Q: What does r²SCAN+rVV10 give for Cs4HITe (space group I4mm, tetragonal)?
A: The energy of formation is -1.13 eV/atom.

Q: What does r²SCAN+rVV10 give for As3Sn4 (space group I-43d, cubic)?
A: The energy of formation is 0.08 eV/atom.

Task: estimate the DFT (LDA) result for FeNbTi3 (space group C2/m, monoclinic) (remark: doubtful: it includes the strain energy of another functional's geometry).
Answer: energy of formation -0.14 eV/atom

Task: estimate the DFT-r2SCAN result for Ga2GeMgO6 (space group Imma, orthorhombic).
Answer: energy of formation -2.16 eV/atom